formula  symmetry  method  remark  magnetic moment per formula unit [μB]
EuB2O2F4  P1  r2SCAN meta-GGA  the magnetic order is undecided  7.00
YCa2NaTe4  P2/m  r²SCAN+rVV10  -  0.00
BaSr2Hf6N9  P-31m  r2SCAN meta-GGA  -  0.00
V2CaB6  P6/mmm  DFT (PBE)  -  0.00
PtMgLiSb  F-43m  r²SCAN+rVV10  -  0.00
Tl2AsP  I-42d  HSE06 hybrid DFT  -  0.00
CTe8S7O32  P1  HSE06 hybrid DFT  -  0.00
Al3Co2  I4/mmm  DFT (PBEsol)  other calculations of this phase find no net moment  1.02